Computed values

Ba2GeSb4S10 (P42/mbc)
functional: r2SCAN+rVV10
S_vib(50 K): 90 J/(mol K)
S_vib(100 K): 231 J/(mol K)
S_vib(200 K): 450 J/(mol K)
S_vib(298 K): 602 J/(mol K)
S_vib(600 K): 886 J/(mol K)
S_vib(1000 K): 1100 J/(mol K)

Sc2Ir2GeSi (Pmc21), element: Ge
functional: r2SCAN, harmonic
r2SCAN ratio of the top to the bottom of the first phonon gap (1 if gapless): 1.09
zero-point energy (ZPE) calculated with r2SCAN: 37.9 meV per atom
vib. entropy (298 K, r2SCAN): 177.0 J/(mol K)
Ge phonon band center from r2SCAN: 203 1/cm
⟨F⟩_Ge (r²SCAN): 194 N/m
square root of the one-axis MSD of germanium atoms at 0 K calculated with the r²SCAN functional: 0.0368 Å